* CuBr2·4H2O (space group P21/c): HSE06 maximum magnitude of the atomic-sphere moment μ(Cu) 0.69 μ_B